First-principles data

At the TM level, Al2 S1 Se2 [Cm, no. 8] shows a unit cell volume (Z = 2) of 231.9 Å³.

According to DFT-r2SCAN, TiTaRu2 [P4/mmm] has a unit cell volume of 60.32 Å³, a number of formula units Z of 1 and a volume per atom of 15.08 Å³.

According to LDA+U, the potassium copper cadmium sulfide KCuCdS2 [Cmme, no. 67] has a unit cell volume of 441.6 Å³ and a number of formula units Z of 4.

At the PET-MAD-S 1.6 (machine-learned potential) level, FeSi-type RuSi [P213] shows a unit cell volume (Z = 4) of 104.9 Å³.

According to r2SCAN+SOC, intermetallic TaW3 [Immm, no. 71] has a unit cell volume (Z = 2) of 130.7 Å³.

According to DFT-PBEsol, Al3 As2 Ga3 N4 [P3m1, no. 156] has a unit cell volume of 169.3 Å³, a number of formula units Z of 1 and a volume per atom of 14.11 Å³.

According to DFT-r2SCAN, the titanium tin oxide Ti9SnO20 [C2/m, no. 12] has a unit cell volume (Z = 2) of 635.4 Å³.

At the r2SCAN+rVV10 level, the cesium niobium antimonide Cs2Nb3Sb3 [P-6m2, no. 187] shows a unit cell volume of 544.6 Å³, a number of formula units Z of 2 and a volume per atom of 34.04 Å³.

At the DFT-r2SCAN level, intermetallic Co2TaAl [Fm-3m, no. 225] shows a unit cell volume (16 atoms) of 207.5 Å³.

According to DFT-PBEsol, the titanium nickel silicide Ti3NiSi4 [Pm, no. 6] has a unit cell volume of 109.9 Å³ and a number of atoms in the cell of 8.

According to DFT (LDA), Cu5 Sb1 Te2 [I4/mmm, no. 139] has a unit cell volume of 288.5 Å³ and a number of atoms in the cell of 16.

According to DFT-HSE06, intermetallic LuAu2 [I4/mmm, no. 139] has a unit cell volume (Z = 2) of 120.6 Å³.

According to DFT-r2SCAN, Cu1 Na2 O12 P4 [C2/c, no. 15] has a unit cell volume of 971.3 Å³ and a number of atoms in the cell of 76.

According to DFT (LDA), CuPt-ordered Ga2SbAs [R3m] has a unit cell volume (hexagonal axes, 12 atoms) of 303.3 Å³ and a volume per atom of 25.28 Å³.

According to DFT-PBE, GaSb (gallium antimonide) [R-3m, no. 166] (remark: doubtful: the k-mesh, or the interpolation on it, may be too coarse) has a unit cell volume (hexagonal axes, Z = 3) of 145.0 Å³ and a volume per atom of 24.16 Å³.

According to SevenNet-0 (machine-learned potential), SrAuF5 [P-1] has a unit cell volume of 133.7 Å³ and a number of atoms in the cell of 7.

At the r2SCAN+rVV10 level, δ-Pd2Al3 [P-3m1] shows a unit cell volume (5 atoms) of 78.95 Å³.

At the PET-OMAD-S (machine-learned potential) level, the titanium tungsten silicide TiWSi4 [F222, no. 22] shows a unit cell volume of 324.3 Å³, a number of formula units Z of 4 and a volume per atom of 13.51 Å³.

According to DFT-r2SCAN, Bi2WO6 [Aea2] has a unit cell volume (36 atoms) of 502.2 Å³ and a volume per atom of 13.95 Å³.

According to r2SCAN+rVV10, the niobium aluminum nitride NbAlN2 [I4_1/amd, no. 141] has a unit cell volume of 154.6 Å³ and a number of formula units Z of 4.

According to LAK, the cesium copper sulfide CsCuS6 [P-1, no. 2] has a unit cell volume of 847.7 Å³, a number of atoms in the cell of 32 and a volume per atom of 26.49 Å³.

At the DFT-PBEsol level, TbGaAs [P-6m2] shows a unit cell volume of 62.54 Å³ and a number of formula units Z of 1.

According to Tersoff (force field), Ge1 Si1 [Cmc2_1, no. 36] has a unit cell volume of 170.2 Å³, a number of formula units Z of 4 and a volume per atom of 21.27 Å³.

At the DFT-PBEsol level, the barium cobalt silver carbide Ba2CoAgC [P4/mmm, no. 123] shows a unit cell volume (Z = 1) of 119.5 Å³.

At the DFT-r2SCAN level, intermetallic TaCr2 [Fd-3m, no. 227] shows a unit cell volume (Z = 8) of 326.0 Å³.

According to DFT-PBEsol, As1 Ba1 Mn2 Sb1 [I4mm, no. 107] (remark: not the ground state) has a unit cell volume (10 atoms) of 213.6 Å³.

According to MACE-MPA-0 (machine-learned potential), GaP (gallium phosphide) [R-3m, no. 166] has a unit cell volume (hexagonal axes) of 247.8 Å³ and a number of atoms in the cell of 12.

At the DFT-r2SCAN level, the vanadium iron boride VFeB2 [Imma, no. 74] shows a unit cell volume of 136.8 Å³ and a number of atoms in the cell of 16.

At the DFT-PBEsol level, the lanthanum yttrium arsenide LaY5As6 [C2/m, no. 12] shows a unit cell volume of 589.5 Å³ and a number of atoms in the cell of 24.

At the DFT-r2SCAN level, the rubidium sodium vanadium oxide RbNaV2O6 [C2/c, no. 15] shows a unit cell volume of 623.2 Å³ and a number of formula units Z of 4.

According to DFT-PBEsol, the vanadium palladium silicide VPd4Si5 [P3m1, no. 156] has a unit cell volume (10 atoms) of 157.2 Å³.

At the DFT-r2SCAN level, Ra2Pd2Ag [Immm] shows a unit cell volume of 285.2 Å³ and a number of formula units Z of 2.